DFT results

With r2SCAN+rVV10 with HSE06 band edges, we obtain for Ge at the As position in monoclinic As2Se3 (C2/m) (Wyckoff position 4i (0.3, 0, 0.86)) a transition level above valence band (+1/0) of 0.42 eV, a transition level below conduction band (+1/0) of 0.64 eV, a transition level above valence band (0/-1) of 0.49 eV and a transition level below conduction band (0/-1) of 0.57 eV.

With DD-RSH-CAM, we obtain for O at the N position in α-Ge3N4 (direct coordinates 0.0 0.68 0.04, Wyckoff symbol 6c) a transition level above valence band (+1/-1) of 3.97 eV and a transition level below conduction band (+1/-1) of 0.55 eV.